Simulation summary

cubic IrMnMoTa (space group F-43m, cubic) by MS-B86bl (remark: doubtful) → volume of the unit cell (16 atoms) 241.1 Å³